{"compound": "amorphous Hf80Ba20 oxide", "method": "r2SCAN+rVV10", "remark": "a learned potential made the glass", "constant-volume specific heat (harmonic approximation, 500 K) [J g⁻¹ K⁻¹]": 0.317, "constant-volume specific heat (harmonic approximation, 600 K) [J g⁻¹ K⁻¹]": 0.326}
{"compound": "a-Al40Ca60", "method": "DFT (r2SCAN)", "remark": "a learned potential made the glass", "constant-volume specific heat (harmonic approximation, 100 K) [J g⁻¹ K⁻¹]": 0.479, "constant-volume specific heat (harmonic approximation, 150 K) [J g⁻¹ K⁻¹]": 0.587, "constant-volume specific heat (harmonic approximation, 200 K) [J g⁻¹ K⁻¹]": 0.637, "constant-volume specific heat (harmonic approximation, 250 K) [J g⁻¹ K⁻¹]": 0.663, "constant-volume specific heat (harmonic approximation, 300 K) [J g⁻¹ K⁻¹]": 0.678, "constant-volume specific heat (harmonic approximation, 400 K) [J g⁻¹ K⁻¹]": 0.694}
{"compound": "amorphous B55Si24N21 at 2.446 g/cm³", "method": "r2SCAN+rVV10", "remark": "a learned potential made the glass; the alloy has partly unmixed", "constant-volume specific heat (harmonic approximation, 500 K) [J g⁻¹ K⁻¹]": 1.23, "constant-volume specific heat (harmonic approximation, 600 K) [J g⁻¹ K⁻¹]": 1.32}
{"compound": "melt-quenched amorphous Hf0.74Y0.15Si0.11O1.4N0.35", "method": "r2SCAN+rVV10", "remark": "a learned potential made the glass", "constant-volume specific heat (harmonic approximation, 500 K) [J g⁻¹ K⁻¹]": 0.344, "constant-volume specific heat (harmonic approximation, 600 K) [J g⁻¹ K⁻¹]": 0.357}
{"compound": "melt-quenched amorphous Sb55Te35Se10", "method": "r2SCAN+rVV10", "remark": "a learned potential made the glass", "constant-volume specific heat (harmonic approximation, 500 K) [J g⁻¹ K⁻¹]": 0.207, "constant-volume specific heat (harmonic approximation, 600 K) [J g⁻¹ K⁻¹]": 0.207}
{"compound": "melt-quenched amorphous TiO2-PbO-Nb2O5 (molar ratio 53.4:41.9:4.7)", "method": "r2SCAN+rVV10", "remark": "a learned potential made the glass", "constant-volume specific heat (harmonic approximation, 100 K) [J g⁻¹ K⁻¹]": 0.173, "constant-volume specific heat (harmonic approximation, 150 K) [J g⁻¹ K⁻¹]": 0.242, "constant-volume specific heat (harmonic approximation, 200 K) [J g⁻¹ K⁻¹]": 0.295, "constant-volume specific heat (harmonic approximation, 250 K) [J g⁻¹ K⁻¹]": 0.334, "constant-volume specific heat (harmonic approximation, 300 K) [J g⁻¹ K⁻¹]": 0.362, "constant-volume specific heat (harmonic approximation, 400 K) [J g⁻¹ K⁻¹]": 0.398}
{"compound": "melt-quenched amorphous Na2O-SiO2-Al2O3 (molar ratio 25.4:50.7:23.9)", "method": "r2SCAN+rVV10", "remark": "a learned potential made the glass", "constant-volume specific heat (harmonic approximation, 100 K) [J g⁻¹ K⁻¹]": 0.334, "constant-volume specific heat (harmonic approximation, 150 K) [J g⁻¹ K⁻¹]": 0.499, "constant-volume specific heat (harmonic approximation, 200 K) [J g⁻¹ K⁻¹]": 0.630, "constant-volume specific heat (harmonic approximation, 250 K) [J g⁻¹ K⁻¹]": 0.735, "constant-volume specific heat (harmonic approximation, 300 K) [J g⁻¹ K⁻¹]": 0.820, "constant-volume specific heat (harmonic approximation, 400 K) [J g⁻¹ K⁻¹]": 0.943}
{"compound": "melt-quenched amorphous Al0.58Si0.42O1.29N0.28", "method": "r2SCAN+rVV10", "remark": "a learned potential made the glass", "constant-volume specific heat (harmonic approximation, 100 K) [J g⁻¹ K⁻¹]": 0.226, "constant-volume specific heat (harmonic approximation, 150 K) [J g⁻¹ K⁻¹]": 0.389, "constant-volume specific heat (harmonic approximation, 200 K) [J g⁻¹ K⁻¹]": 0.534, "constant-volume specific heat (harmonic approximation, 250 K) [J g⁻¹ K⁻¹]": 0.655, "constant-volume specific heat (harmonic approximation, 300 K) [J g⁻¹ K⁻¹]": 0.755, "constant-volume specific heat (harmonic approximation, 400 K) [J g⁻¹ K⁻¹]": 0.899}
{"compound": "amorphous La59Hf29Al12 oxide", "method": "r2SCAN+rVV10", "remark": "a learned potential made the glass", "constant-volume specific heat (harmonic approximation, 500 K) [J g⁻¹ K⁻¹]": 0.369, "constant-volume specific heat (harmonic approximation, 600 K) [J g⁻¹ K⁻¹]": 0.379}
{"compound": "amorphous Hf68Lu32 oxynitride with 50% N", "method": "r2SCAN+rVV10", "remark": "a learned potential made the glass", "constant-volume specific heat (harmonic approximation, 500 K) [J g⁻¹ K⁻¹]": 0.278, "constant-volume specific heat (harmonic approximation, 600 K) [J g⁻¹ K⁻¹]": 0.287}
{"compound": "melt-quenched amorphous Se50Ge34Te16", "method": "r2SCAN+rVV10", "remark": "a learned potential made the glass", "constant-volume specific heat (harmonic approximation, 100 K) [J g⁻¹ K⁻¹]": 0.206, "constant-volume specific heat (harmonic approximation, 150 K) [J g⁻¹ K⁻¹]": 0.245, "constant-volume specific heat (harmonic approximation, 200 K) [J g⁻¹ K⁻¹]": 0.264, "constant-volume specific heat (harmonic approximation, 250 K) [J g⁻¹ K⁻¹]": 0.274, "constant-volume specific heat (harmonic approximation, 300 K) [J g⁻¹ K⁻¹]": 0.280, "constant-volume specific heat (harmonic approximation, 400 K) [J g⁻¹ K⁻¹]": 0.286}
{"compound": "melt-quenched amorphous S28Te26Sb24Se22", "method": "r2SCAN+rVV10", "remark": "a learned potential made the glass", "constant-volume specific heat (harmonic approximation, 500 K) [J g⁻¹ K⁻¹]": 0.276, "constant-volume specific heat (harmonic approximation, 600 K) [J g⁻¹ K⁻¹]": 0.277}